At the r²SCAN+rVV10 level, Pm-3m TiTc(110) on Cmcm InBr(010) (remark: this method failed a lab check: work of separation) shows a work of interfacial separation of 1.33 J m⁻².